Computed values

| compound | symmetry | case | method | remark | result |
|---|---|---|---|---|---|
| RuPSe | P21/c | Se vacancy | r²SCAN with HSE06 band edges | - | unpaired-spin count for q = +2 0.00; unpaired-spin count for q = +1 1; unpaired-spin count for q = 0 0.00 |
| PdSeO3 | P21/m | substitutional C on the O site, 2e (0.29, 0.25, 0.94) | r²SCAN+rVV10 with HSE06 band edges | further charges may be stable | unpaired-spin count for q = 0 0.00; unpaired-spin count for q = -1 1 |
| Cu2Ga2TeS3 | C2 | S vacancy, site 4c at 0.25 0.28 0.75 | r²SCAN with HSE06 band edges | further charges may be stable | unpaired-spin count for q = 0 0.00; unpaired-spin count for q = -1 1; unpaired-spin count for q = -2 0.00 |
| Na3Ag3W2O6F6 | R-3 | substitutional Nb on the W site | r²SCAN with HSE06 band edges | further charges may be stable | unpaired-spin count for q = 0 1; unpaired-spin count for q = -1 0.00 |
| ScGeSbO6 | P42nm | Si on Sb's site | r²SCAN with HSE06 band edges | further charges may be stable | unpaired-spin count for q = 0 1; unpaired-spin count for q = -1 0.00 |
| ScOCl | Pmmn | substitutional Ni on the Sc site | r²SCAN+rVV10 with HSE06 band edges | further charges may be stable | unpaired-spin count for q = +1 0.00; unpaired-spin count for q = -1 2; unpaired-spin count for q = -2 1; unpaired-spin count for q = -3 0.00 |
| YCuS2 | Pnma | substitutional Cr on the Cu site | r²SCAN with HSE06 band edges | - | unpaired-spin count for q = +2 3; unpaired-spin count for q = +1 4; unpaired-spin count for q = 0 5; unpaired-spin count for q = -1 4 |
| Ge(SO3)2 | P21/c | substitutional N on the O site, 4e (0.28, 0.17, 0.97) | r²SCAN with HSE06 band edges | - | unpaired-spin count for q = +1 0.00; unpaired-spin count for q = 0 1; unpaired-spin count for q = -1 0.00 |